Simulation summary

cubic strontium titanate
functional: DFT-PBE
unit-cell volume: 61.28 Å³
number of formula units Z: 1
volume per atom: 12.26 Å³

LaTiAu2Zn (I-4m2)
functional: SevenNet-l3i5 (machine-learned potential)
unit-cell volume (Z = 2): 215.2 Å³

BaSrCaWO6 (Pc)
functional: DFT (r2SCAN)
unit-cell volume (20 atoms): 287.6 Å³

Hf2VSe3Te3 (P3m1)
functional: rev-vdW-DF2
unit-cell volume: 230.9 Å³
number of atoms in the cell: 9
volume per atom: 25.65 Å³

RhPtAg2Al4 (P4mm)
functional: DFT-PBEsol
unit-cell volume: 118.7 Å³
number of atoms in the cell: 8

Y2Ag3SnSe6 (C2/m)
functional: DFT (r2SCAN)
unit-cell volume (24 atoms): 573.8 Å³

CaNi2Si3 (I4/mmm)
functional: DFT (r2SCAN)
unit-cell volume: 367.2 Å³
number of atoms in the cell: 24

CuAl6 (C2/m)
functional: DFT-PBEsol
unit-cell volume: 216.2 Å³
number of atoms in the cell: 14
volume per atom: 15.44 Å³